crystal	symmetry	theory	heat of formation [eV atom⁻¹]
BaCa2	C2/m	r2SCAN	0.0
YZn2Ga	Amm2	PET-OMat-S (machine-learned potential)	-0.5
Pt5Ag	Cmmm	PBEsol	0.0
CsNaCdO2	C2/m	r2SCAN+rVV10	-1.3